DFT results

formula & space group & method & result \\
\hline
NbCsBr3Cl3 & R3m, rhombohedral & r2SCAN+rVV10 & barycentre of the filled part of the Cl 3p band referenced to the valence band edge E_v -2.19 eV \\
Sr-Ca-Li compound Sr5CaLi4 & P4/mmm, tetragonal & PET-OMat-S (machine-learned potential) & isotropic shear modulus μ (Hill approximation) 6.20 GPa; Hill Young's modulus E_H 15.95 GPa; C11 19.48 GPa; C12 7.69 GPa; C13 10.33 GPa; C33 15.93 GPa \\
Tl2SeO3 & C2/m & r2SCAN+rVV10 & theoretical monolayer band gap 3.77 eV; theoretical minimum direct band gap of the monolayer 3.78 eV; theoretical monolayer band gap with spin-orbit coupling 3.61 eV \\
rubidium silver cerium fluoride Rb3Ag2CeF9 & P-3m1, trigonal & r2SCAN & Ce–F nearest-neighbor distance 2.18 angstrom; Ag–F nearest-neighbor distance 2.32 angstrom; Rb–F nearest-neighbor distance 2.76 angstrom \\